Computed values

Formula  Space group  Case  Theory  Result
Cu1 Nb3 Se6  P63/mcm  -  r²SCAN  average interband ε₂ between 800 and 2500 nm 3.4
t-zirconia  -  n-type carriers  r2SCAN + SOC  Seebeck coefficient α for a doping density of 1e+18/cm³ at 900 K -672 uV/K; Seebeck coefficient α for a doping density of 1e+19/cm³ at 900 K -475 uV/K; Seebeck coefficient α for a doping density of 1e+20/cm³ at 900 K -286 uV/K; Seebeck coefficient α for a doping density of 1e+21/cm³ at 900 K -157 uV/K